| formula | space group | case | functional | remark | result |
|---|---|---|---|---|---|
| Sr3GeO5 | P4/ncc | Eu on Sr's site, site 8f at 0.06 0.94 0.25 | r2SCAN with HSE06 band edges | - | zero phonon line (hole capture at charge 0) 2.66 eV |
| scheelite-type ZrSiO4 | - | point defect Si_Zr | r2SCAN with HSE06 band edges | further charges may be stable | zero phonon line (hole capture at charge -1) 4.50 eV; relaxation energy (hole capture at charge -1) 1.57 eV; mean phonon energy (hole capture at charge -1) 59 meV; lower bound on the Huang Rhys factor (hole capture at charge -1) 26.4; classical barrier to nonradiative capture (hole capture at charge -1) 1.37 eV; emission peak if radiative (hole capture at charge -1) 2.93 eV |
| ordered Cd0.5Zn0.5GeP2 | I-4 | point defect V_P | r2SCAN with HSE06 band edges | - | zero phonon line (electron capture at charge 0) 1.10 eV; relaxation energy (electron capture at charge 0) 0.23 eV; mean phonon energy (electron capture at charge 0) 27 meV; lower bound on the Huang Rhys factor (electron capture at charge 0) 8.6; classical barrier to nonradiative capture (electron capture at charge 0) 0.80 eV; emission peak if radiative (electron capture at charge 0) 0.86 eV |
| cubic Y2O3 | - | point defect Pd_i | r2SCAN with HSE06 band edges | further charges may be stable | zero phonon line (hole capture at charge 0) 2.87 eV; relaxation energy (hole capture at charge 0) 1.74 eV; emission peak if radiative (hole capture at charge 0) 1.13 eV; emission width at 300 K (hole capture at charge 0) 0.75 eV |
| K2MgH4 | I4/mmm | point defect Mg_i | r2SCAN with HSE06 band edges | further charges may be stable | zero phonon line (hole capture at charge +1) 2.86 eV; relaxation energy (hole capture at charge +1) 1.50 eV; emission peak if radiative (hole capture at charge +1) 1.36 eV; emission width at 300 K (hole capture at charge +1) 0.84 eV |
| alpha-GaAsO4 | - | point defect Er_Ga | r2SCAN with HSE06 band edges | - | zero phonon line (electron capture at charge +1) 4.13 eV; relaxation energy (electron capture at charge +1) 1.94 eV; mean phonon energy (electron capture at charge +1) 48 meV; classical barrier to nonradiative capture (electron capture at charge +1) 0.61 eV; emission peak if radiative (electron capture at charge +1) 2.18 eV; emission width at 300 K (electron capture at charge +1) 0.84 eV |
| LiMg2InSe4 | Pmn21 | point defect Sn_In | r2SCAN+rVV10 with HSE06 band edges | - | zero phonon line (hole capture at charge 0) 2.06 eV; relaxation energy (hole capture at charge 0) 0.52 eV; mean phonon energy (hole capture at charge 0) 26 meV; lower bound on the Huang Rhys factor (hole capture at charge 0) 19.8; classical barrier to nonradiative capture (hole capture at charge 0) 1.15 eV; emission peak if radiative (hole capture at charge 0) 1.54 eV |
| beta-Ga2O3 | C2/m | Ir on Ga's site, site 4i at 0.34 0 0.19 | HSE06 hybrid DFT | - | zero phonon line (hole capture at charge 0) 2.22 eV; relaxation energy (hole capture at charge 0) 0.73 eV; mean phonon energy (hole capture at charge 0) 79 meV; lower bound on the Huang Rhys factor (hole capture at charge 0) 9.3; classical barrier to nonradiative capture (hole capture at charge 0) 0.76 eV; emission peak if radiative (hole capture at charge 0) 1.49 eV |
| Dy2O3 | P-3m1 | point defect Ca_Dy | r2SCAN with HSE06 band edges | - | zero phonon line (electron capture at charge 0) 5.00 eV; relaxation energy (electron capture at charge 0) 1.03 eV; mean phonon energy (electron capture at charge 0) 45 meV; lower bound on the Huang Rhys factor (electron capture at charge 0) 22.8; classical barrier to nonradiative capture (electron capture at charge 0) 3.84 eV; emission peak if radiative (electron capture at charge 0) 3.97 eV |
| ordered In0.25Al0.75P | P-43m | point defect P_In | HSE06 hybrid DFT | - | zero phonon line (hole capture at charge +1) 1.33 eV; relaxation energy (hole capture at charge +1) 0.29 eV; mean phonon energy (hole capture at charge +1) 41 meV; lower bound on the Huang Rhys factor (hole capture at charge +1) 7.0; classical barrier to nonradiative capture (hole capture at charge +1) 0.92 eV; emission peak if radiative (hole capture at charge +1) 1.04 eV |
| Mg2C | Fm-3m | point defect Ni_Mg | r2SCAN with HSE06 band edges | further charges may be stable | zero phonon line (electron capture at charge 0) 0.71 eV; relaxation energy (electron capture at charge 0) 0.61 eV; mean phonon energy (electron capture at charge 0) 42 meV; classical barrier to nonradiative capture (electron capture at charge 0) 0.00 eV |
| PtI3 | C2/c | O on I's site, site 8f at 0.14 0.1 0.12 | r2SCAN+rVV10 with HSE06 band edges | - | zero phonon line (hole capture at charge -1) 0.67 eV; relaxation energy (hole capture at charge -1) 0.11 eV; mean phonon energy (hole capture at charge -1) 21 meV; lower bound on the Huang Rhys factor (hole capture at charge -1) 5.1; classical barrier to nonradiative capture (hole capture at charge -1) 0.73 eV; emission peak if radiative (hole capture at charge -1) 0.56 eV |
| columbite-type MgNb2O6 | - | point defect Nb_Mg | DD-RSH-CAM | - | zero phonon line (hole capture at charge +2) 4.02 eV; relaxation energy (hole capture at charge +2) 0.97 eV; mean phonon energy (hole capture at charge +2) 94 meV; lower bound on the Huang Rhys factor (hole capture at charge +2) 10.4; classical barrier to nonradiative capture (hole capture at charge +2) 2.39 eV; emission peak if radiative (hole capture at charge +2) 3.05 eV |
| KZn2(BO3)Cl2 | R32 | point defect Al_Zn | r2SCAN with HSE06 band edges | further charges may be stable | zero phonon line (hole capture at charge 0) 4.92 eV; relaxation energy (hole capture at charge 0) 1.91 eV; mean phonon energy (hole capture at charge 0) 44 meV; lower bound on the Huang Rhys factor (hole capture at charge 0) 43.4; classical barrier to nonradiative capture (hole capture at charge 0) 1.18 eV; emission peak if radiative (hole capture at charge 0) 3.01 eV |
| beta-In2S3 | - | point defect V_In, 8e site (0, 0.25, 0.2) | r2SCAN with HSE06 band edges | - | zero phonon line (hole capture at charge +2) 1.04 eV; relaxation energy (hole capture at charge +2) 1.15 eV |
| kyanite-type Al2GeO5 | P-1 | point defect V_O, 2i site at (0.25, 0.51, 0.73) | r2SCAN with HSE06 band edges | further charges may be stable | zero phonon line (electron capture at charge +2) 3.04 eV; relaxation energy (electron capture at charge +2) 2.59 eV; mean phonon energy (electron capture at charge +2) 19 meV; lower bound on the Huang Rhys factor (electron capture at charge +2) 138.3; classical barrier to nonradiative capture (electron capture at charge +2) 0.02 eV |